| Compound | Symmetry | Theory | Other spins edge below the valence band top [eV] | Other spins edge above the conduction band bottom [eV] |
|---|---|---|---|---|
| triclinic C36H34CoN2O6 | P-1 | r²SCAN+rVV10 | 0.51 | 0.00 |
| monoclinic K4GdNp3O12 | C2/m | r²SCAN+U | 1.05 | 0.06 |
| monoclinic Cs3TiBr6 | C2/c | r²SCAN+U+rVV10 | 1.02 | 0.65 |
| Sr2CaF7 | C2/m | r2SCAN meta-GGA | 0.02 | 7.73 |
| rhombohedral Sr3NiIrO6 | R-3c | r²SCAN+U | 0.29 | 1.75 |
| monoclinic K2Li2SrF7 | C2/m | r2SCAN meta-GGA | 0.10 | 7.86 |
| monoclinic K2NaCrBr6 | P21/c | r²SCAN+U+rVV10 | 0.00 | 1.56 |
| orthorhombic GdFe(CN)6·4H2O | Cmcm | r²SCAN+rVV10 | 0.57 | 3.36 |
| cubic Cs2RbVBr6 | Fm-3m | r²SCAN+U+rVV10 | 0.31 | 1.19 |
| La7Mo7O30 | R-3 | r²SCAN+U | 1.76 | 0.11 |
| orthorhombic CsMgTiF6 | Imma | r²SCAN+U | 3.87 | 0.63 |
| trigonal AgMnVCl6 | P-31c | r²SCAN+U | 0.51 | 1.32 |
| monoclinic Mg5FeCl12 | C2/m | r²SCAN+U+rVV10 | 0.71 | 1.95 |
| monoclinic K2NaNpO4 | P2/m | r²SCAN+U | 1.25 | 0.48 |